Simulation summary

With DFT-HSE06, we obtain for Lu4Hf3O12 (P-1) a calculated band gap of 6.2 eV.

Calculations on Cd3PbSe4 (No. 160) (on the lattice of Cd3HgSe4) with DFT-HSE06 (remark: without LO-TO splitting) yield a top zone-centre optical mode of 213 cm^-1.

Calculations on Be2Sn2As3P (C2) with DFT-r2SCAN (remark: signs depend on the cell's orientation) yield a piezoelectric charge constant (d14) of 0.6 pC/N, a piezoelectric charge constant (d16) of -0.7 pC/N, a piezoelectric charge constant (d21) of -0.3 pC/N, a piezoelectric charge constant (d22) of 0.1 pC/N, a piezoelectric charge constant (d23) of 0.7 pC/N and a piezoelectric charge constant (d25) of 0.7 pC/N.

Calculations on Sc2AlN3 (Cmcm) with DFT-r2SCAN yield a hole effective mass mh* harmonically averaged over directions of 0.400 m_e.

Calculations on Ba2CaAs2 (No. 72) with r²SCAN+rVV10 yield a r2SCAN-BTE phonon thermal conductivity at 300 K, maximised over all directions of 1.67 W m⁻¹ K⁻¹.

Calculations on SrMgPd2In4 (No. 38) with DFT-r2SCAN yield an imaginary part of the dielectric constant due to interband transitions at 0.5 eV of 47, an imaginary part of the dielectric constant due to interband transitions at 0.75 eV of 53, an imaginary part of the dielectric constant due to interband transitions at 1 eV of 38, an imaginary part of the dielectric constant due to interband transitions at 1.25 eV of 35, an imaginary part of the dielectric constant due to interband transitions at 1.5 eV of 28 and an imaginary part of the dielectric constant due to interband transitions at 2 eV of 18.

With DFT-r2SCAN, we obtain for Nb2Se2S (No. 11) an optical absorption per unit volume of a small spherical particle in water between 400 and 700 nm of 11 μm²/μm³ and an optical absorption per unit volume of a small spherical particle in water between 700 and 1350 nm of 6.7 μm²/μm³.

Calculations on Zn2LaAs2 (P-3m1) with DFT-HSE06 yield an average DOS within approximately ±0.2 eV of the Fermi level of 0.307 states/eV per atom.